crystal; symmetry; theory; σ_abs/V for a small spherical nanoparticle in water at λ = 400–700 nm [μm²/μm³]; σ_abs/V for a small spherical nanoparticle in water at λ = 700–1350 nm [μm²/μm³]
In12La4Ru; Im-3m, #229; r²SCAN; 16; 4.7